magnesium niobium oxide MgNb4O10 (P1, No. 1) by r²SCAN → Nb–O nearest-neighbor distance 1.83 Å, Mg–O nearest-neighbor distance 1.98 Å
Y2MnSn2 (C2/m) by r²SCAN → Mn–Sn nearest-neighbor distance 2.66 Å, Y–Sn nearest-neighbor distance 3.13 Å
yttrium indium germanide YInGe2 (P4/mmm, No. 123) by r²SCAN → In–Ge nearest-neighbor distance 3.07 Å, Y–Ge nearest-neighbor distance 3.07 Å
InNbTeO5(TeO3) (Pca21, No. 29) by r²SCAN → Nb–O nearest-neighbor distance 1.83 Å, Te–O nearest-neighbor distance 1.89 Å, In–O nearest-neighbor distance 2.15 Å
lanthanum copper selenide LaCuSe2 (P21/c, No. 14) by r2SCAN+rVV10 → Cu–Se nearest-neighbor distance 2.37 Å, La–Se nearest-neighbor distance 2.97 Å
intermetallic LuPb3 (Pm-3m, No. 221) by r²SCAN → Lu–Pb nearest-neighbor distance 3.41 Å
C6H8Cl2F3N3 (Cmcm) by r2SCAN+rVV10 → H–N nearest-neighbor distance 1.02 Å, C–F nearest-neighbor distance 1.33 Å, C–N nearest-neighbor distance 1.35 Å, H–Cl nearest-neighbor distance 2.13 Å
La4B4Cl5 (C2/m, No. 12) by r²SCAN → nearest-neighbour spacing d(B–B) 1.58 Å, La–B nearest-neighbor distance 2.65 Å, La–Cl nearest-neighbor distance 2.96 Å
scandium manganese ruthenium silicide ScMnRuSi2 (I-4m2, No. 119) by r²SCAN → nearest-neighbour spacing d(Si–Si) 2.34 Å, Mn–Si nearest-neighbor distance 2.38 Å, Ru–Si nearest-neighbor distance 2.38 Å, Sc–Si nearest-neighbor distance 2.98 Å
Sr2MgZn5 (Cmcm) by r²SCAN → nearest-neighbour spacing d(Zn–Zn) 2.58 Å, Mg–Zn nearest-neighbor distance 2.81 Å, Sr–Zn nearest-neighbor distance 3.24 Å
BaCuScTe2S (Cmcm, No. 63) by r2SCAN+rVV10 → Cu–S nearest-neighbor distance 2.36 Å, Cu–Te nearest-neighbor distance 2.60 Å, Sc–S nearest-neighbor distance 2.72 Å, Ba–S nearest-neighbor distance 3.21 Å
intermetallic HfRu2Zn (P4/mmm, No. 123) by r²SCAN → Ru–Zn nearest-neighbor distance 2.65 Å, Hf–Ru nearest-neighbor distance 2.76 Å
intermetallic NbV4W (F-43m, No. 216) by r²SCAN → nearest-neighbour spacing d(V–V) 2.49 Å, Nb–V nearest-neighbor distance 2.92 Å, V–W nearest-neighbor distance 2.92 Å
BaSrIn2 (P4/mmm) by r²SCAN → Sr–In nearest-neighbor distance 3.46 Å, Ba–In nearest-neighbor distance 3.76 Å
Y6SnAs2S3 (C2/m, No. 12) by r²SCAN → Y–S nearest-neighbor distance 2.80 Å, Y–As nearest-neighbor distance 2.84 Å, Y–Sn nearest-neighbor distance 2.95 Å
Zr2Cr3Si (Cmcm) by r²SCAN → nearest-neighbour spacing d(Cr–Cr) 2.48 Å, Cr–Si nearest-neighbor distance 2.58 Å, Zr–Cr nearest-neighbor distance 2.94 Å